{"formula": "Ta3B2", "sg": "P4/mbm", "xc": "r2SCAN meta-GGA", "B–B nearest-neighbor distance [angstrom]": 1.90, "nearest-neighbour Ta–B distance [angstrom]": 2.45}
{"formula": "Ba3LaIrO6", "sg": "R-3c", "xc": "r2SCAN meta-GGA", "∂Eg/∂p [meV/GPa]": 14.4, "calculated derivative of the band gap with respect to ln V [eV]": -1.49, "calculated direct-gap volume deformation potential aV [eV]": -1.96, "bulk modulus (K) [GPa]": 103}
{"formula": "AgCuS4", "sg": "P2/c", "xc": "r2SCAN meta-GGA", "volume-normalized absorption cross section of a small nanosphere in water (400–700 nm) [μm²/μm³]": 15, "volume-normalized absorption cross section of a small nanosphere in water (700–1350 nm) [μm²/μm³]": 8.6}
{"formula": "intermetallic MgIrSn4", "sg": "No. 140", "xc": "r2SCAN meta-GGA", "reflection dip wavelength λ_dip [nm]": 500, "reflectivity at the dip wavelength [%]": 57}
{"formula": "triplite manganese(II) phosphate fluoride", "xc": "r²SCAN+U", "remark": "without LO-TO splitting", "ω_max(Γ) [1/cm]": 1114}
{"formula": "strontium lutetium oxide Sr3Lu4O9", "sg": "No. 146", "xc": "SevenNet-0 (machine-learned potential)", "remark": "without LO-TO splitting", "ω_max(Γ) [1/cm]": 644}
{"formula": "strontium nickel arsenide SrNi4As3", "sg": "No. 123", "xc": "r2SCAN meta-GGA", "N(EF) [per eV per atom]": 0.66}
{"formula": "orthorhombic yttrium orthoaluminate", "xc": "r²SCAN0", "calculated minimum direct energy gap [eV]": 8.60}
{"formula": "Ho3PON4", "sg": "No. 140", "case": "(100) facet, Ho-terminated, with 2 N beneath", "xc": "r2SCAN meta-GGA", "remark": "The ionisation energy lies outside the usual range, so it may be wrong", "displacement of surface holmium atoms away from the middle of the slab [angstrom]": -0.30}
{"formula": "thallium cadmium rhodium iodide TlCdRhI6", "sg": "No. 149", "xc": "SCAN", "remark": "doubtful: it includes the strain energy of another functional's geometry", "formation enthalpy [eV per atom]": -0.65}
{"formula": "SmMnSbO", "sg": "No. 129", "xc": "r2SCAN meta-GGA", "net moment of the non-4f electrons [μB per formula unit]": 0.00}
{"formula": "iridium indium silicide Ir2InSi2", "sg": "No. 139", "xc": "r2SCAN meta-GGA", "volume-normalized absorption cross section of a small nanosphere in water (400–700 nm) [μm²/μm³]": 15, "volume-normalized absorption cross section of a small nanosphere in water (700–1350 nm) [μm²/μm³]": 6.9}